## KCu4MgV3O13 (space group P21/m)
r2SCAN+U results
K 3p orbital occupancy per atom: 6.0
occupied K 3p band center relative to the valence band maximum: -11.36 eV
Cu 3d orbital occupancy per atom: 9.2
occupied Cu 3d band center relative to the valence band maximum: -3.30 eV
V 3d orbital occupancy per atom: 2.9
occupied V 3d band center relative to the valence band maximum: -3.45 eV

## RbK3Zn4Cl12 (space group R32)
r2SCAN+rVV10 results
Cl 3p orbital occupancy per atom: 5.7
occupied Cl 3p band center relative to the valence band maximum: -0.92 eV

## La2Pd2Pt4P (space group I4/mmm, no. 139)
r2SCAN meta-GGA results
La 5d orbital occupancy per atom: 2.0
occupied La 5d band center relative to the Fermi level: -3.78 eV
La 4f orbital occupancy per atom: 0.2
occupied La 4f band center relative to the Fermi level: -3.00 eV
Pd 4d orbital occupancy per atom: 9.3
occupied Pd 4d band center relative to the Fermi level: -3.43 eV

## Ir2CuGa2 (space group P4/mbm, no. 127)
r2SCAN meta-GGA results
Ga 4p orbital occupancy per atom: 2.2
occupied Ga 4p band center relative to the Fermi level: -4.30 eV

## Mg3Ti3In2 (space group Amm2)
r2SCAN meta-GGA results
Ti 3d orbital occupancy per atom: 3.0
occupied Ti 3d band center relative to the Fermi level: -1.20 eV
In 5s orbital occupancy per atom: 1.4
occupied In 5s band center relative to the Fermi level: -6.03 eV
In 5p orbital occupancy per atom: 3.3
occupied In 5p band center relative to the Fermi level: -2.42 eV

## Bi2CoO6 (space group P42/mnm, no. 136)
r2SCAN+U results
O 2p orbital occupancy per atom: 5.0
occupied O 2p band center relative to the Fermi level: -2.90 eV

## K9Y3Si12O32F2 (space group P-1, no. 2)
r2SCAN meta-GGA results
K 3p orbital occupancy per atom: 6.0
occupied K 3p band center relative to the valence band maximum: -11.12 eV
Y 4d orbital occupancy per atom: 1.1
occupied Y 4d band center relative to the valence band maximum: -2.26 eV
Si 3p orbital occupancy per atom: 0.9
occupied Si 3p band center relative to the valence band maximum: -4.30 eV

## LaSbO (space group I4/mmm, no. 139)
r2SCAN meta-GGA results
La 5d orbital occupancy per atom: 1.4
occupied La 5d band center relative to the Fermi level: -4.29 eV
La 4f orbital occupancy per atom: 0.2
occupied La 4f band center relative to the Fermi level: -3.41 eV
Sb 5s orbital occupancy per atom: 1.7
occupied Sb 5s band center relative to the Fermi level: -9.28 eV

## Zr2Au3 (space group I4/mmm, no. 139)
r2SCAN meta-GGA results
Zr 4d orbital occupancy per atom: 3.1
occupied Zr 4d band center relative to the Fermi level: -2.59 eV
Au 5d orbital occupancy per atom: 9.5
occupied Au 5d band center relative to the Fermi level: -5.25 eV

## KTcH2Br8 (space group P-1, no. 2)
r2SCAN+rVV10 results
K 3p orbital occupancy per atom: 6.0
occupied K 3p band center relative to the valence band maximum: -12.24 eV
Tc 4d orbital occupancy per atom: 5.3
occupied Tc 4d band center relative to the valence band maximum: -2.80 eV
H 1s orbital occupancy per atom: 0.6
occupied H 1s band center relative to the valence band maximum: -5.17 eV

## Pm3AgO6 (space group P-1)
r2SCAN meta-GGA results
Ag 4d orbital occupancy per atom: 9.1
occupied Ag 4d band center relative to the valence band maximum: -4.08 eV
Pm 5d orbital occupancy per atom: 1.2
occupied Pm 5d band center relative to the valence band maximum: -2.05 eV
O 2p orbital occupancy per atom: 4.9
occupied O 2p band center relative to the valence band maximum: -1.51 eV

## Ca2CuN2 (space group I4/mmm, no. 139)
r2SCAN meta-GGA results
Cu 3d orbital occupancy per atom: 9.4
occupied Cu 3d band center relative to the Fermi level: -3.24 eV
N 2p orbital occupancy per atom: 4.6
occupied N 2p band center relative to the Fermi level: -2.05 eV

## Sc2NiIn (space group P4/mmm, no. 123)
r2SCAN meta-GGA results
In 5p orbital occupancy per atom: 2.5
occupied In 5p band center relative to the Fermi level: -2.63 eV

## Fe3Rh4Ge (space group P4/mmm, no. 123)
r2SCAN meta-GGA results
Fe 3d orbital occupancy per atom: 6.4
occupied Fe 3d band center relative to the Fermi level: -3.98 eV
Rh 4d orbital occupancy per atom: 8.4
occupied Rh 4d band center relative to the Fermi level: -3.16 eV
Ge 4s orbital occupancy per atom: 1.4
occupied Ge 4s band center relative to the Fermi level: -10.17 eV

## Fe4Rh5 (space group I4/mmm, no. 139)
r2SCAN meta-GGA results
Fe 3d orbital occupancy per atom: 6.5
occupied Fe 3d band center relative to the Fermi level: -3.26 eV
Rh 4d orbital occupancy per atom: 8.3
occupied Rh 4d band center relative to the Fermi level: -2.76 eV

## trigonal kalsilite (KAlSiO4)
r2SCAN meta-GGA results
O 2p orbital occupancy per atom: 5.2
occupied O 2p band center relative to the valence band maximum: -2.36 eV